Simulation summary

compound; space group; functional; remark; result
Pd4AgSn; C2/m; r2SCAN meta-GGA; -; "unit cell volume 192.4 Å³; number of formula units Z 2"
rhombohedral CsScSe2; R-3m, No. 166; r2SCAN+rVV10; -; "unit cell volume (hexagonal axes) 344.6 Å³; number of atoms in the cell 12"
InGa2PSb2; Cm; DFT-LDA; -; "unit cell volume 319.4 Å³; number of formula units Z 2"
orthorhombic NbPtPd4; Cmmm, No. 65; DFT (PBEsol); -; "unit cell volume 179.5 Å³; number of atoms in the cell 12"
magnesium aluminate spinel; Fd-3m, No. 227; rev-vdW-DF2; -; "unit cell volume 537.6 Å³; number of atoms in the cell 56; volume per atom 9.600 Å³"
monoclinic PtPd2Ag6; C2/m, No. 12; r2SCAN meta-GGA; -; "unit cell volume 295.3 Å³; number of atoms in the cell 18; volume per atom 16.41 Å³"
trigonal KBe2F5; P321, No. 150; r2SCAN meta-GGA; -; unit cell volume (8 atoms) 105.4 Å³
MgTlAsCl6; P312; DFT-LDA; -; "unit cell volume (9 atoms) 240.0 Å³; volume per atom 26.67 Å³"
Ag2TiCrS4; P2/m; mBEEF; doubtful; "unit cell volume 164.8 Å³; number of formula units Z 1"
orthorhombic CaSrTi2O6; Pmm2, No. 25; DFT (PBE); -; "unit cell volume 122.7 Å³; number of atoms in the cell 10"
rock-salt cesium fluoride; -; B3LYP; -; "unit cell volume 231.8 Å³; number of formula units Z 4"
hexagonal Fe2CoSb3; P63/mmc, No. 194; r2SCAN meta-GGA; -; "unit cell volume 215.5 Å³; number of atoms in the cell 12; volume per atom 17.96 Å³"
Cs3MgH4F; I4/mcm; r2SCAN meta-GGA; -; "unit cell volume 842.8 Å³; number of formula units Z 4; volume per atom 23.41 Å³"
monoclinic ZrTa3Nb2N3; Cm, No. 8; DFT (PBE); -; "unit cell volume 249.3 Å³; number of atoms in the cell 18; volume per atom 13.85 Å³"
tetragonal ScZrIr2; P4/mmm, No. 123; HSE03; -; "unit cell volume 68.54 Å³; number of formula units Z 1"
trigonal AlV2F9; P-3m1, No. 164; r2SCAN+U; -; "unit cell volume 162.2 Å³; number of formula units Z 1"